Calculations on UPt2Sn (No. 194) with r²SCAN (remark: other calculations of this phase find no net moment) yield a net moment of 1.74 μB/formula unit.
With GGA-PBE, we obtain for KCuCoS3 (No. 63) a net moment of 0.37 μB/formula unit.
Calculations on Mn2Fe5Pt3 (P2/m) with optPBE-vdW (remark: another spin order may be lower) yield a net moment of 21.49 μB/formula unit.
Calculations on UBeSi (No. 194) with r²SCAN yield a net moment of 0.00 μB/formula unit.
Calculations on Sr2Mg3Al (R-3m) with r²SCAN yield a net moment of 0.00 μB/formula unit.
Calculations on Hf6InPb (No. 123) with r²SCAN yield a net moment of 0.00 μB/formula unit.
With GGA-PBE, we obtain for HfCrC2 (No. 123) (remark: not the ground state; doubtful: the cell isn't fully relaxed) a net moment of 0.00 μB/formula unit.
Calculations on Mg2GdAu (No. 139) with HSEsol yield a net moment of 0.00 μB/formula unit.
Calculations on CdP2 (Pna21) with r2SCAN+rVV10 yield a net moment of 0.00 μB/formula unit.
With r²SCAN, we obtain for Ba2PuTaO6 (No. 12) a net moment of 0.00 μB/formula unit.
With r²SCAN, we obtain for LiHoO2 (No. 166) (remark: 4f moments left out) a net moment of 0.00 μB/formula unit.
Calculations on MnSeF (No. 156) with HSEsol yield a net moment of 4.00 μB/formula unit.